Ba2Zr6O13 (space group #12) / DFT-r2SCAN / interband ε2 (0.5 eV): 2.7 / interband ε2 (0.75 eV): 2.4 / interband ε2 (1 eV): 1.5 / interband ε2 (1.25 eV): 1.2 / interband ε2 (1.5 eV): 0.99 / interband ε2 (2 eV): 0.55
Ti8ON3 (space group #12) / DFT-r2SCAN / interband ε2 (3 eV): 12 / interband ε2 (5 eV): 7.9
Ru2RhGa3 (space group P4/mmm) / DFT-r2SCAN / interband ε2 (3 eV): 13 / interband ε2 (5 eV): 5.6
Ru5RhAl6 (space group #65) / DFT-r2SCAN / interband ε2 (0.5 eV): 29 / interband ε2 (0.75 eV): 9.3 / interband ε2 (1 eV): 4.9 / interband ε2 (1.25 eV): 3.2 / interband ε2 (1.5 eV): 2.7 / interband ε2 (2 eV): 4.0
BaPd3Si2 (space group #191) / DFT-r2SCAN / interband ε2 (3 eV): 6.2 / interband ε2 (5 eV): 6.1
TiCrIrAl (space group #216) / DFT-r2SCAN / interband ε2 (3 eV): 20 / interband ε2 (5 eV): 11
Ba2AuGa2 (space group #15) / DFT-r2SCAN / interband ε2 (3 eV): 12 / interband ε2 (5 eV): 5.0
Au3Sb (space group #63) / DFT-r2SCAN / interband ε2 (3 eV): 13 / interband ε2 (5 eV): 5.5
Sc4MgIn5 (space group #123) / DFT-r2SCAN / interband ε2 (3 eV): 16 / interband ε2 (5 eV): 9.2
Ag2AuF (space group #160) / DFT-r2SCAN / interband ε2 (0.5 eV): 0.00 / interband ε2 (0.75 eV): 0.00 / interband ε2 (1 eV): 0.00 / interband ε2 (1.25 eV): 0.00 / interband ε2 (1.5 eV): 0.00 / interband ε2 (2 eV): 4.1
Ca3In2Ga4 (space group #12) / DFT-r2SCAN / interband ε2 (3 eV): 16 / interband ε2 (5 eV): 5.1
La2RhAuZn (space group #11) / DFT-r2SCAN / interband ε2 (3 eV): 15 / interband ε2 (5 eV): 7.1
Ag3BO3 (space group #155) / DFT-r2SCAN / interband ε2 (3 eV): 2.6 / interband ε2 (5 eV): 2.7
SrRhSb (space group Pnma) / DFT-r2SCAN / interband ε2 (3 eV): 9.2 / interband ε2 (5 eV): 5.5
Ta5Ga2Ge (space group #140) / DFT-r2SCAN / interband ε2 (0.5 eV): 51 / interband ε2 (0.75 eV): 31 / interband ε2 (1 eV): 28 / interband ε2 (1.25 eV): 33 / interband ε2 (1.5 eV): 28 / interband ε2 (2 eV): 19
Ag5BrCl5 (space group #12) / DFT-r2SCAN / interband ε2 (3 eV): 0.03 / interband ε2 (5 eV): 3.0
WNi2Rh (space group I-4m2) / DFT-r2SCAN / interband ε2 (3 eV): 39 / interband ε2 (5 eV): 8.7
YbHgPb (space group #194) / DFT-r2SCAN / interband ε2 (0.5 eV): 85 / interband ε2 (0.75 eV): 54 / interband ε2 (1 eV): 35 / interband ε2 (1.25 eV): 28 / interband ε2 (1.5 eV): 28 / interband ε2 (2 eV): 17
CaIrGeSi2 (space group #107) / DFT-r2SCAN / interband ε2 (0.5 eV): 63 / interband ε2 (0.75 eV): 56 / interband ε2 (1 eV): 37 / interband ε2 (1.25 eV): 28 / interband ε2 (1.5 eV): 32 / interband ε2 (2 eV): 16
La2ScRh3Sb4 (space group P-4m2) / DFT-r2SCAN / interband ε2 (0.5 eV): 37 / interband ε2 (0.75 eV): 17 / interband ε2 (1 eV): 19 / interband ε2 (1.25 eV): 16 / interband ε2 (1.5 eV): 16 / interband ε2 (2 eV): 14
Zr2Pt2Cu2InAl (space group #115) / DFT-r2SCAN / interband ε2 (3 eV): 13 / interband ε2 (5 eV): 14
Hf4BiSbAs2 (space group #187) / DFT-r2SCAN / interband ε2 (3 eV): 16 / interband ε2 (5 eV): 9.8
Ti5MnRu4 (space group P4/mmm) / DFT-r2SCAN / interband ε2 (0.5 eV): 28 / interband ε2 (0.75 eV): 26 / interband ε2 (1 eV): 18 / interband ε2 (1.25 eV): 24 / interband ε2 (1.5 eV): 26 / interband ε2 (2 eV): 33
NiAs (space group P-6m2) / DFT-r2SCAN / interband ε2 (0.5 eV): 139 / interband ε2 (0.75 eV): 68 / interband ε2 (1 eV): 35 / interband ε2 (1.25 eV): 25 / interband ε2 (1.5 eV): 17 / interband ε2 (2 eV): 13
Ba5Pt2Ag (space group #140) / DFT-r2SCAN / interband ε2 (3 eV): 6.2 / interband ε2 (5 eV): 3.5
La3Ag2Sn4 (space group #12) / DFT-r2SCAN / interband ε2 (3 eV): 16 / interband ε2 (5 eV): 7.3
Ag2SiTe3 (space group #44) / r2SCAN+rVV10 / interband ε2 (0.5 eV): 5.5 / interband ε2 (0.75 eV): 5.3 / interband ε2 (1 eV): 5.1 / interband ε2 (1.25 eV): 3.2 / interband ε2 (1.5 eV): 2.3 / interband ε2 (2 eV): 3.8
Ba3Ag4As4 (space group #71) / r2SCAN+rVV10 / interband ε2 (3 eV): 15 / interband ε2 (5 eV): 6.6
Mg6RhBi2 (space group #71) / r2SCAN+rVV10 / interband ε2 (0.5 eV): 48 / interband ε2 (0.75 eV): 20 / interband ε2 (1 eV): 10 / interband ε2 (1.25 eV): 9.9 / interband ε2 (1.5 eV): 12 / interband ε2 (2 eV): 10
CaSc4Cu5 (space group #123) / DFT-r2SCAN / interband ε2 (3 eV): 7.2 / interband ε2 (5 eV): 7.3
Y2RuAu (space group P4/mmm) / DFT-r2SCAN / interband ε2 (3 eV): 11 / interband ε2 (5 eV): 7.3
CaHf2Rh3 (space group #123) / DFT-r2SCAN / interband ε2 (3 eV): 9.4 / interband ε2 (5 eV): 12